Within Meep, on r2SCAN with the gap of HSE06, InCdMgLiTe4 in I-4 is found to have a WGP extinction ratio at 248 nm of 47.2 dB and a wire-grid polarizer transmittance at 248 nm of 41 %.